Calculated properties

Q: What does PBEsol+DMFT give for monoclinic AuCoNi2Se8 (space group C2/m)?
A: The Sommerfeld coefficient is 14.62 mJ/(mol K²).

Task: estimate the r2SCAN result for orthorhombic AlY2Si3 (space group Fmmm).
Answer: hull distance 72 meV per atom, E_coh 4.89 eV per atom, electronic DOS g(E_F) 0.52 per eV per atom, bare Sommerfeld coefficient 7.38 mJ/(mol K²) and mass density 4.08 g cm⁻³

Task: estimate the PBEsol+DMFT result for the (100) surface of Co2NiCu (space group I-4m2) (5.3 Å film).
Answer: Sommerfeld coefficient 128.12 mJ/(mol K²)

Task: estimate the a learned potential, harmonic, on a structure that the potential relaxed and DFT didn't result for monoclinic TiCuGdLaO6 (space group P2_1).
Answer: upper-to-lower edge frequency ratio of the lowest phonon band gap (machine-learning potential, 1 if no gap) 1, ZPE (MLIP) 60.1 meV per atom and vibrational entropy at 298 K by a learned potential 212 J/(mol K)

Q: What does r2SCAN give for tetragonal Pd4CaSr2Ge3 (space group P-4m2)?
A: The hull distance is 67 meV per atom, the E_coh is 4.10 eV per atom, the electronic DOS g(E_F) is 0.51 per eV per atom, the bare Sommerfeld coefficient is 12.1 mJ/(mol K²) and the mass density is 6.76 g cm⁻³.

Q: What does r2SCAN give for tetragonal IrRhVTa (space group I-4m2)?
A: The hull distance is 44 meV per atom, the E_coh is 6.88 eV per atom, the electronic DOS g(E_F) is 0.58 per eV per atom, the bare Sommerfeld coefficient is 5.52 mJ/(mol K²), the mass density is 14.74 g cm⁻³ and the formation energy with SOC is -0.585 eV per atom.

Task: estimate the r²SCAN+rVV10 result for monoclinic In3K2Cl8 (space group C2/m).
Answer: hull distance 61 meV per atom, E_coh 3.16 eV per atom, electronic DOS g(E_F) 0.17 per eV per atom, bare Sommerfeld coefficient 5.2 mJ/(mol K²) and mass density 3.22 g cm⁻³

Q: What does r2SCAN give for orthorhombic IrDyGe (space group Pnma) (remark: 4f levels left out)?
A: The hull distance is 0.0 meV per atom, the electronic DOS g(E_F) is 0.32 per eV per atom, the bare Sommerfeld coefficient is 2.28 mJ/(mol K²), the mass density is 12.76 g cm⁻³ and the formation energy with SOC is -1.035 eV per atom.

Q: What does r²SCAN+rVV10 give for tetragonal La2As (space group I4/mmm)?
A: The hull distance is 38 meV per atom, the E_coh is 5.03 eV per atom, the electronic DOS g(E_F) is 0.78 per eV per atom, the bare Sommerfeld coefficient is 5.49 mJ/(mol K²) and the mass density is 6.84 g cm⁻³.

Task: estimate the r2SCAN result for orthorhombic Rh5BaP3 (space group Cmcm).
Answer: hull distance 75 meV per atom, E_coh 5.24 eV per atom, electronic DOS g(E_F) 0.35 per eV per atom, bare Sommerfeld coefficient 7.38 mJ/(mol K²) and mass density 8.39 g cm⁻³

Q: What does PBEsol+DMFT give for Mn3Fe5 (space group R-3m) (remark: not the ground state)?
A: The Sommerfeld coefficient is 54.792 mJ/(mol K²).

Q: What does r²SCAN, harmonic give for GdAuTe2 (space group P-421m)?
A: The band-edge frequency ratio f_upper/f_lower of the first phononic bandgap calculated with r2SCAN (1 if no gap exists) is 1.15, the r2SCAN-calculated energy of zero-point motion is 15.8 meV per atom and the r2SCAN vibrational entropy at 298 K is 209.2 J/(mol K).